First-principles data

| crystal | space group | system | theory | remark | electronic heat capacity coefficient γ [mJ/(mol K²)] | measured |
|---|---|---|---|---|---|---|
| Co2Ag2Cu3 | Cm | - | PBEsol+DMFT | - | 68.600 | - |
| Co2La2Ge2N(0 1 0) slab | C2/m, monoclinic | thickness t = 3.9 Å | PBEsol+DMFT | - | 16.996 | - |
| VNiO4 | C2/m, monoclinic | uniaxial strain ε = +1.5% along [010] | PBEsol+DMFT | - | 17.400 | - |
| Mg2IrCuO6 | R3 | - | PBEsol+DMFT | - | 25.04 | - |
| Ni8Re | I4/mmm, tetragonal | - | PBEsol+DMFT | - | 33.057 | - |
| Hf4RhIn | P4/mmm | - | PBEsol+DMFT | - | 10.626 | - |
| NbTa2C3(10-10) slab | P-3m1, trigonal | thickness t = 5.4 Å | PBEsol+DMFT | - | 7.302 | - |
| Mo2HfN | P4/nmm, tetragonal | - | PBEsol+DMFT | - | 4.056 | - |
| RuMgO4 | Pnc2, orthorhombic | - | PBEsol+DMFT | - | 10.500 | - |
| PtPdLiGa | P4mm | - | PBEsol+DMFT | - | 2.476 | - |
| ScNbB2 | Amm2 | - | PBEsol+DMFT | - | 6.164 | - |
| Cr3Ge | Pm-3n, cubic | - | PBEsol+DMFT | - | 9.268 | - |
| WV2S4Se2 | P3m1 | - | PBEsol+DMFT | - | 26.406 | - |
| AlCo2Si | Fm-3m, cubic | +1.6% (110) biaxial strain | PBEsol+DMFT | - | 22.324 | - |
| PdCo2Se4 | P1, triclinic | ordered, space group Cm | PBEsol+DMFT | - | 12.572 | - |
| InTi3 | - | (10-10)-oriented film, ~10 Å thick, outermost In replaced by Al | PBEsol+DMFT | - | 17.576 | - |
| AlTaTiC | P6_3mc, hexagonal | - | PBEsol+DMFT | - | 2.944 | - |
| NiSeS | P213 | (001) surface, 11.3 Å film | PBEsol+DMFT | - | 10.911 | - |
| Ru6FeW | P4/mmm, tetragonal | - | PBEsol+DMFT | not the ground state | 38.760 | - |
| Ni2P | Fm-3m, cubic | - | PBEsol+DMFT | - | 6.525 | - |
| NbO | Pm-3m, cubic | uniaxial strain ε = +0.5% along [111] | PBEsol+DMFT | - | 2.588 | unstrained NbO (ordered defect NaCl, Pm-3m): Sommerfeld coefficient = 2.48 mJ/(mol K²) |
| Pd7Zn | Fm-3m | - | PBEsol+DMFT | - | 28.400 | - |
| V3S2 | I4/mmm | - | PBEsol+DMFT | - | 8.805 | - |
| GaMn3Hf2 | R-3m, rhombohedral | - | PBEsol+DMFT | - | 23.502 | - |